DFT results

According to r²SCAN+U, CuFeV2O7 in C2, monoclinic has an elastic modulus c11 of 120 GPa, an elastic modulus c12 of 91.9 GPa, an elastic modulus c13 of 105 GPa, an elastic modulus c22 of 149 GPa, an elastic modulus c23 of 96.3 GPa and an elastic modulus c33 of 205 GPa.